DFT results

K3LaIr6O19 in R3 was studied in r2SCAN meta-GGA, where its volume of the conventional unit cell (hexagonal axes) equals 1232 Å³, its number of formula units Z equals 3 and its volume per atom equals 14.16 Å³. Within PET-OMat-S (machine-learned potential), TiMoCAs in P-6m2 is found to have a volume of the conventional unit cell (Z = 2) of 106.0 Å³. RbYCuN2 in P-4m2 was studied in SevenNet-0 (machine-learned potential), where its volume of the conventional unit cell (Z = 1) equals 107.2 Å³. Within r2SCAN meta-GGA, MgGaAlS4 in I-4 is found to have a volume of the conventional unit cell (14 atoms) of 310.1 Å³. Li3InAg2At6 in P31m was studied in r2SCAN meta-GGA, where its volume of the conventional unit cell (12 atoms) equals 490.6 Å³ and its volume per atom equals 40.88 Å³. Co2F7 in P-1 was studied in r2SCAN+U, where its volume of the conventional unit cell (Z = 2) equals 218.0 Å³. Within r2SCAN meta-GGA, La2MgZrO6 in P21/c is found to have a volume of the conventional unit cell (20 atoms) of 265.2 Å³ and a volume per atom of 13.26 Å³. Cd3Hg2Se5 in R3m was studied in HSE06 hybrid DFT, where its volume of the conventional unit cell (hexagonal axes, 30 atoms) equals 875.5 Å³. Within r2SCAN meta-GGA, CaCoGa4 in Pmma is found to have a volume of the conventional unit cell (12 atoms) of 203.6 Å³. Within r2SCAN meta-GGA, CsBiP2O7 in Cm is found to have a volume of the conventional unit cell of 391.4 Å³ and a number of formula units Z of 2. MoB3 in R-3m was studied in rSCAN, where its volume of the conventional unit cell (hexagonal axes, 24 atoms) equals 219.4 Å³ and its volume per atom equals 9.141 Å³. Within GGA-PBE, zinc-blende BeSe in F-43m is found to have a volume of the conventional unit cell of 139.1 Å³ and a number of formula units Z of 4. PtAu2Br6 in C2/m was studied in r2SCAN+rVV10, where its volume of the conventional unit cell equals 520.7 Å³ and its number of atoms in the cell equals 18. Sr6SnGeO2 in Fm-3m was studied in r2SCAN meta-GGA, where its volume of the conventional unit cell equals 1059 Å³, its number of atoms in the cell equals 40 and its volume per atom equals 26.49 Å³. TiSn3S8 in Pm was studied in PBE+D3(BJ), where its volume of the conventional unit cell (12 atoms) equals 259.9 Å³. Within r2SCAN+U, In2Nb6VCl18 in R-3 is found to have a volume of the conventional unit cell (hexagonal axes, 81 atoms) of 1854 Å³. PtB in R-3m was studied in r2SCAN meta-GGA, where its volume of the conventional unit cell (hexagonal axes, 12 atoms) equals 139.7 Å³ and its volume per atom equals 11.64 Å³. Sc4AlN5 in I4/m was studied in MACE-MPA-0 (machine-learned potential), where its volume of the conventional unit cell equals 218.0 Å³ and its number of formula units Z equals 2. Within PBEsol+D3(BJ), MgZnIn4S8 in F-43m is found to have a volume of the conventional unit cell (56 atoms) of 1178 Å³ and a volume per atom of 21.03 Å³. Within r2SCAN meta-GGA, NaSiH in P21/m is found to have a volume of the conventional unit cell (Z = 2) of 100.9 Å³. LaSn2 in I41/amd was studied in MACE-MPA-0 (machine-learned potential), where its volume of the conventional unit cell equals 370.5 Å³ and its number of atoms in the cell equals 12. Within vdW-DF-cx, Si2Te in Pmmn is found to have a volume of the conventional unit cell (6 atoms) of 145.3 Å³. rock-salt ScN was studied in r2SCAN meta-GGA, where its volume of the conventional unit cell (Z = 4) equals 91.04 Å³. TiSnS2Se2 in P-3m1 was studied in r2SCAN+D3(BJ), where its volume of the conventional unit cell equals 271.5 Å³ and its number of atoms in the cell equals 12. LaPtGa3 in I4mm was studied in MACE-MPA-0 (machine-learned potential), where its volume of the conventional unit cell (Z = 2) equals 205.2 Å³. B2NAs in P-6m2 was studied in optB88-vdW, where its volume of the conventional unit cell equals 54.84 Å³, its number of atoms in the cell equals 4 and its volume per atom equals 13.71 Å³. WB2 in R-3m was studied in r2SCAN meta-GGA, where its volume of the conventional unit cell (hexagonal axes, Z = 18) equals 500.6 Å³ and its volume per atom equals 9.270 Å³. Within r2SCAN+U, Li5Mn3Ti2O10 in P-1 is found to have a volume of the conventional unit cell (20 atoms) of 190.4 Å³. Within r2SCAN+U, NaTl2NpCl6 in C2/m is found to have a volume of the conventional unit cell of 609.4 Å³, a number of atoms in the cell of 20 and a volume per atom of 30.47 Å³. Within r2SCAN meta-GGA, Pd5CdAs in P4/mmm is found to have a volume of the conventional unit cell of 113.0 Å³ and a number of atoms in the cell of 7. hcp Gd in P63/mmc was studied in vdW-DF3-opt2, where its volume of the conventional unit cell equals 62.82 Å³ and its number of atoms in the cell equals 2. Within GGA-PBEsol, PbCoF6 in R-3 is found to have a volume of the conventional unit cell (hexagonal axes, Z = 3) of 334.8 Å³.